Calculated properties

Calculations on Ba2AlNbO6 [P4/mmm] with r2SCAN (remark: doubtful) yield a hole eff. mass (directional harmonic avg.) of 1.537 m_e.